First-principles data

compound, symmetry, functional, result
CuGeSb, No. 198, DFT-PBEsol, cell volume 228.5 Å³; number of atoms in the cell 12
TlSe-type InGaTe2, -, PET-MAD-S 1.6 (machine-learned potential), cell volume V 493.3 Å³; number of formula units Z 4
K2Te3, No. 62, r2SCAN+rVV10, unit-cell volume (Z = 4) 736.0 Å³
KSc2O2N, No. 164, r2SCAN+rVV10, unit cell volume 76.50 Å³; number of atoms in the cell 6
NbGa, No. 63, HISS, unit-cell volume (Z = 4) 129.7 Å³
BeSO4, No. 7, DFT-r2SCAN, unit-cell volume (Z = 2) 137.5 Å³
MnNi6In, P4/mmm, DFT-r2SCAN, cell volume V (Z = 1) 95.28 Å³; volume per atom 11.91 Å³
YWO4Br, No. 12, DFT-r2SCAN, cell volume V 501.2 Å³; number of atoms in the cell 28
L21 Mn2TiAl, -, revTPSS, unit cell volume 205.3 Å³; number of formula units Z 4
ordered SrZr0.5Ti0.5O3, No. 123, rigid-ion Morse (force field), unit cell volume (10 atoms) 133.1 Å³; volume per atom 13.31 Å³
ordered SrPdGe0.5Si0.5, No. 99, DFT-PBEsol, volume of the unit cell (6 atoms) 135.8 Å³
CdSiNCl, No. 156, DFT (LDA), cell volume 135.6 Å³; number of formula units Z 2
NaCrS2, No. 227, r2SCAN+rVV10, unit cell volume 1109 Å³; number of atoms in the cell 64
LaYH2Cl4, No. 187, r2SCAN+rVV10, cell volume (8 atoms) 168.8 Å³
La2ScIn2, No. 71, DFT-r2SCAN, unit cell volume 315.7 Å³; number of atoms in the cell 10
Ga2CO, No. 156, PET-MAD-S 1.6 (machine-learned potential), cell volume (4 atoms) 49.38 Å³; volume per atom 12.35 Å³
Y2TiIrSi2, No. 115, OFR2, volume of the conventional unit cell (Z = 1) 114.5 Å³
cubic ScN, -, DFT-r2SCAN, unit cell volume (Z = 4) 91.78 Å³
ordered K0.5Rb0.5MgAs, No. 99, DFT-PBEsol, unit cell volume 164.3 Å³; number of atoms in the cell 6
Ba2Sb2O2Te3, No. 12, r2SCAN-L, volume of the conventional unit cell (18 atoms) 537.6 Å³
K4ZnBiAs, R3m, DFT-PBE, "unit cell volume (hexagonal axes, Z = 3) 878.0 Å³"
Zr2TiN3, No. 71, DFT-PBEsol, cell volume V 132.6 Å³; number of atoms in the cell 12
HfTi2O6, No. 139, MACE-MPA-0 (machine-learned potential), cell volume V 178.3 Å³; number of atoms in the cell 18
Ga6C3N2, No. 166, DFT-PBEsol, "unit cell volume (hexagonal axes, 33 atoms) 398.0 Å³"
Ni4Bi13I6, P2/m, r2SCAN+rVV10, unit cell volume 763.4 Å³; number of formula units Z 1
MgHF, No. 31, DFT-r2SCAN, volume of the conventional unit cell (Z = 2) 62.56 Å³
Sr, Im-3m, DFT-PBEsol, unit cell volume (2 atoms) 102.3 Å³
Li3SrNiBi5, No. 12, r2SCAN+rVV10, volume of the unit cell (Z = 4) 1004 Å³; volume per atom 25.09 Å³
HfNbSe4, No. 10, r2SCAN+D3(BJ), unit cell volume 140.2 Å³; number of atoms in the cell 6; volume per atom 23.37 Å³
perite (PbBiO2Cl), -, DFT-r2SCAN, unit cell volume 395.8 Å³; number of formula units Z 4; volume per atom 19.79 Å³
CuAu4Ga2, No. 166, DFT-r2SCAN, volume of the conventional unit cell (hexagonal axes) 353.6 Å³; number of formula units Z 3; volume per atom 16.84 Å³
Th2Zn, No. 140, PET-OMat-S (machine-learned potential), unit cell volume (12 atoms) 325.9 Å³